First-principles data

At the r2SCAN meta-GGA level, CoMn2Te4 in Fd-3m shows an energy above hull (E_hull) of 78 meV atom⁻¹, a cohesive energy per atom of 3.24 eV atom⁻¹, a total DOS at the Fermi energy of 0.46 per eV per atom, an unrenormalized Sommerfeld coefficient γ0 of 7.56 mJ/(mol K²), a mass density of 6.22 g/cm³ and a DFT+SOC formation energy of -0.335 eV atom⁻¹.
At the r2SCAN meta-GGA level, hexagonal AlSrGe in No. 187 shows an energy above hull (E_hull) of 0.0 meV atom⁻¹, a cohesive energy per atom of 3.65 eV atom⁻¹, a total DOS at the Fermi energy of 0.39 per eV per atom, an unrenormalized Sommerfeld coefficient γ0 of 2.79 mJ/(mol K²) and a mass density of 4.07 g/cm³.
At the r2SCAN meta-GGA level, cubic Rh7Ca4Sb6 in No. 229 shows an energy above hull (E_hull) of 0.0 meV atom⁻¹, a cohesive energy per atom of 4.46 eV atom⁻¹, a total DOS at the Fermi energy of 0.38 per eV per atom, an unrenormalized Sommerfeld coefficient γ0 of 15.5 mJ/(mol K²), a mass density of 8.00 g/cm³ and a DFT+SOC formation energy of -0.825 eV atom⁻¹.
At the r2SCAN meta-GGA level, orthorhombic Ni4TiHf2Ge4 in No. 71 shows an energy above hull (E_hull) of 36 meV atom⁻¹, a cohesive energy per atom of 5.34 eV atom⁻¹, a total DOS at the Fermi energy of 0.28 per eV per atom, an unrenormalized Sommerfeld coefficient γ0 of 7.2 mJ/(mol K²), a mass density of 9.75 g/cm³ and a DFT+SOC formation energy of -0.654 eV atom⁻¹.
According to r2SCAN meta-GGA, tetragonal CuTaTi in No. 129 has an energy above hull (E_hull) of 37 meV atom⁻¹, a cohesive energy per atom of 5.57 eV atom⁻¹, a total DOS at the Fermi energy of 0.89 per eV per atom, an unrenormalized Sommerfeld coefficient γ0 of 6.30 mJ/(mol K²), a mass density of 10.46 g/cm³ and a DFT+SOC formation energy of -0.065 eV atom⁻¹.
At the r2SCAN meta-GGA level, monoclinic CuLa3Ge in No. 12 shows an energy above hull (E_hull) of 79 meV atom⁻¹, a cohesive energy per atom of 4.36 eV atom⁻¹, a total DOS at the Fermi energy of 0.78 per eV per atom, an unrenormalized Sommerfeld coefficient γ0 of 9.15 mJ/(mol K²) and a mass density of 6.27 g/cm³.
According to r2SCAN+rVV10, 1T-CrS2 has an energy above hull (E_hull) of 120 meV atom⁻¹, a cohesive energy per atom of 4.06 eV atom⁻¹, a total DOS at the Fermi energy of 0.52 per eV per atom, an unrenormalized Sommerfeld coefficient γ0 of 3.69 mJ/(mol K²) and a mass density of 3.73 g/cm³.
At the r2SCAN meta-GGA level, MgZn10In in Pmmm shows an energy above hull (E_hull) of 80 meV atom⁻¹, a cohesive energy per atom of 1.54 eV atom⁻¹, a total DOS at the Fermi energy of 0.30 per eV per atom, an unrenormalized Sommerfeld coefficient γ0 of 8.5 mJ/(mol K²) and a mass density of 6.67 g/cm³.
According to r2SCAN meta-GGA, tetragonal Ir5Rh2Cr in No. 139 has an energy above hull (E_hull) of 11 meV atom⁻¹, a cohesive energy per atom of 6.38 eV atom⁻¹, a total DOS at the Fermi energy of 0.90 per eV per atom, an unrenormalized Sommerfeld coefficient γ0 of 16.96 mJ/(mol K²), a mass density of 18.24 g/cm³ and a DFT+SOC formation energy of -0.134 eV atom⁻¹.
At the r2SCAN meta-GGA level, orthorhombic Ga2PtBa in No. 63 shows an energy above hull (E_hull) of 1 meV atom⁻¹, a cohesive energy per atom of 4.14 eV atom⁻¹, a total DOS at the Fermi energy of 0.50 per eV per atom, an unrenormalized Sommerfeld coefficient γ0 of 4.76 mJ/(mol K²), a mass density of 8.25 g/cm³ and a DFT+SOC formation energy of -0.779 eV atom⁻¹.
According to r2SCAN meta-GGA, V2MoAl in P42/mmc has an energy above hull (E_hull) of 73 meV atom⁻¹, a cohesive energy per atom of 4.84 eV atom⁻¹, a total DOS at the Fermi energy of 0.86 per eV per atom, an unrenormalized Sommerfeld coefficient γ0 of 8.08 mJ/(mol K²) and a mass density of 6.57 g/cm³.
At the r2SCAN meta-GGA level, orthorhombic Rh3Ca3Si2 in No. 62 shows an energy above hull (E_hull) of 17 meV atom⁻¹, a cohesive energy per atom of 4.80 eV atom⁻¹, a total DOS at the Fermi energy of 0.46 per eV per atom, an unrenormalized Sommerfeld coefficient γ0 of 8.56 mJ/(mol K²) and a mass density of 5.09 g/cm³.
According to r2SCAN meta-GGA, Au4In3Sn in Pmm2 has an energy above hull (E_hull) of 20 meV atom⁻¹, a cohesive energy per atom of 3.25 eV atom⁻¹, a total DOS at the Fermi energy of 0.30 per eV per atom, an unrenormalized Sommerfeld coefficient γ0 of 5.68 mJ/(mol K²), a mass density of 12.23 g/cm³ and a DFT+SOC formation energy of -0.231 eV atom⁻¹.
At the r2SCAN meta-GGA level, orthorhombic AlIr5 in No. 65 shows an energy above hull (E_hull) of 84 meV atom⁻¹, a cohesive energy per atom of 6.80 eV atom⁻¹, a total DOS at the Fermi energy of 0.82 per eV per atom, an unrenormalized Sommerfeld coefficient γ0 of 11.64 mJ/(mol K²), a mass density of 19.36 g/cm³ and a DFT+SOC formation energy of -0.263 eV atom⁻¹.
At the r2SCAN meta-GGA level, orthorhombic GaPt6Mn5 in No. 71 shows an energy above hull (E_hull) of 19 meV atom⁻¹, a cohesive energy per atom of 5.15 eV atom⁻¹, a total DOS at the Fermi energy of 0.28 per eV per atom, an unrenormalized Sommerfeld coefficient γ0 of 7.9 mJ/(mol K²), a mass density of 14.23 g/cm³ and a DFT+SOC formation energy of -0.707 eV atom⁻¹.
According to r2SCAN meta-GGA, orthorhombic NiZrB4 in No. 65 has an energy above hull (E_hull) of 9 meV atom⁻¹, a cohesive energy per atom of 6.46 eV atom⁻¹, a total DOS at the Fermi energy of 0.29 per eV per atom, an unrenormalized Sommerfeld coefficient γ0 of 4.14 mJ/(mol K²) and a mass density of 6.03 g/cm³.